## TeO2 (110) [P4_12_12] on a MgGeO3 (11-1) [C2/c] substrate
r2SCAN+rVV10 results
work of separation W_sep: 1.35 J m-2
shortest film–substrate distance: 1.78 Å
interface dipole potential step ΔV: -1.07 eV

## Cu (111) deposited on TaN (10−11) (ε-TaN structure)
r2SCAN+rVV10 results
work of separation W_sep: 2.81 J m-2
work of adhesion (capped at twice the metal surface energy): 2.81 J m-2
wetting angle: 59 deg
equilibrium interface separation deq: 1.59 Å

## Fm-3m Li2Te(111) on Pnma PbBr2(001)
r2SCAN+rVV10 results
work of separation W_sep: 0.439 J m-2
shortest film–substrate distance: 2.48 Å
interface dipole potential step ΔV: -0.269 eV

## P-3m1 La2O3(0001) on Fm-3m PbSe(111)
r2SCAN+rVV10 results
work of separation W_sep: 0.25 J m-2
shortest film–substrate distance: 2.81 Å
interface dipole potential step ΔV: -0.25 eV